Computed values

At the PET-OMat-S+D3(BJ) (machine-learned potential) level, AlBN2 (P-4m2) shows a conventional cell volume (Z = 1) of 32.22 Å³.
According to DFT (PBEsol), CdI2-type zirconium diselenide has a conventional cell volume of 73.92 Å³ and a number of formula units Z of 1.
According to PBE+D3(BJ), HfZrTiTe6 (P3m1) has a conventional cell volume of 245.4 Å³ and a number of formula units Z of 1.
At the DFT (PBE) level, Ti3Zn (Pmm2) shows a conventional cell volume of 66.03 Å³ and a number of atoms in the cell of 4.
According to HISS, Ba2CaB2Se4S2 (P-1, no. 2) has a conventional cell volume of 289.1 Å³, a number of atoms in the cell of 11 and a volume per atom of 26.29 Å³.
At the SevenNet-0 (machine-learned potential) level, LaIrAl (P-62m, no. 189) shows a conventional cell volume of 190.3 Å³ and a number of atoms in the cell of 9.
At the HSE06 hybrid DFT level, Tb2GaAlO6 (P2_1/c, no. 14) shows a conventional cell volume of 212.4 Å³, a number of atoms in the cell of 20 and a volume per atom of 10.62 Å³.
At the r2SCAN meta-GGA level, MgIrCuAl (F-43m, no. 216) shows a conventional cell volume of 222.4 Å³ and a number of atoms in the cell of 16.